Compound & Symmetry & Theory & Magnetic moment per formula unit [μB] \\
\hline
tetragonal InAl4N5 & I-4, tetragonal & hybrid DFT (HSE06) & 0.00 \\